{"formula": "tetragonal perovskite SRO", "sg": "I4/mcm, no. 140", "xc": "DFT-PBEsol", "unit cell volume (Z = 4) [Å³]": 237.9, "volume per atom [Å³]": 11.89}
{"formula": "Ag2Au4Cd2Li", "sg": "Cm, no. 8", "xc": "hybrid DFT (HSE06)", "unit cell volume (18 atoms) [Å³]": 320.3}
{"formula": "CaCu5-type LaCo5", "sg": "P6/mmm", "xc": "DFT-PBEsol", "unit cell volume (6 atoms) [Å³]": 82.72}
{"formula": "Ge2Sc3", "sg": "I4/mcm, no. 140", "xc": "DFT (r2SCAN)", "unit cell volume [Å³]": 2810, "number of formula units Z": 28, "volume per atom [Å³]": 20.07}
{"formula": "CdSe2Te2Zn3", "sg": "Pm, no. 6", "xc": "MACE-MPA-0+D3(BJ) (machine-learned potential)", "unit cell volume [Å³]": 215.1, "number of formula units Z": 1, "volume per atom [Å³]": 26.89}
{"formula": "N2RbV", "sg": "Fd-3m, no. 227", "xc": "N12-SX", "unit cell volume (Z = 8) [Å³]": 552.8, "volume per atom [Å³]": 17.28}
{"formula": "Mg2Sn4S5Se", "sg": "Pmm2", "xc": "DFT (r2SCAN)", "unit cell volume [Å³]": 276.8, "number of formula units Z": 1, "volume per atom [Å³]": 23.07}
{"formula": "Ag2CaSi2", "sg": "I4/mmm, no. 139", "xc": "rSCAN", "unit cell volume (10 atoms) [Å³]": 190.3, "volume per atom [Å³]": 19.03}